DFT results

crystal  symmetry  functional  result  expt.
SrZnIrO5  C2/c, No. 15  r²SCAN  energy above hull 29 meV/atom; cohesive energy 4.69 eV/atom; density 6.76 g/cm³; formation energy with spin-orbit coupling -1.626 eV/atom  -
Tl2HgNp3O12  C2/m, No. 12  r²SCAN  energy above hull 54 meV/atom; cohesive energy 5.06 eV/atom; density 7.78 g/cm³; formation energy with spin-orbit coupling -2.207 eV/atom  -
KGdZnTe3  Cmcm, No. 63  r²SCAN+rVV10  energy above hull 15 meV/atom; cohesive energy 3.66 eV/atom; density 5.45 g/cm³; formation energy with spin-orbit coupling -1.248 eV/atom  -
CuAuI2  Pm  r²SCAN+rVV10  energy above hull 92 meV/atom; cohesive energy 2.76 eV/atom; density 7.31 g/cm³; formation energy with spin-orbit coupling -0.022 eV/atom  -
PbMnNpO5  P-1, No. 2  r²SCAN+U  energy above hull 42 meV/atom; density 7.66 g/cm³; formation energy with spin-orbit coupling -2.440 eV/atom  -
Mn(HF2)F3  C2/c, No. 15  r²SCAN+U+rVV10  energy above hull 54 meV/atom; density 3.28 g/cm³  -
NaTl2YF6  C2/m, No. 12  r²SCAN  energy above hull 37 meV/atom; cohesive energy 4.59 eV/atom; density 6.17 g/cm³; formation energy with spin-orbit coupling -3.083 eV/atom  -
NaCl-type BaO  -  r²SCAN  energy above hull 0.0 meV/atom; cohesive energy 5.20 eV/atom; density 5.98 g/cm³  cohesive energy 5.09 eV per atom, density 5.992 g/cm³
HgInBF4  C2/m, No. 12  r²SCAN+rVV10  energy above hull 43 meV/atom; cohesive energy 4.20 eV/atom; density 5.78 g/cm³; formation energy with spin-orbit coupling -2.294 eV/atom  -
Fr2ThBr6  Fm-3m, No. 225  r²SCAN+rVV10  energy above hull 0.0 meV/atom; density 5.48 g/cm³; formation energy with spin-orbit coupling -2.063 eV/atom  -
Na3Fe(NH3)(CN)5·7H2O  P-1, No. 2  r²SCAN+rVV10  energy above hull 111 meV/atom; cohesive energy 4.19 eV/atom; density 1.76 g/cm³  -
Tl2BaMo2O8  R-3m, No. 166  r²SCAN  energy above hull 12 meV/atom; cohesive energy 5.26 eV/atom; density 6.15 g/cm³; formation energy with spin-orbit coupling -2.135 eV/atom  -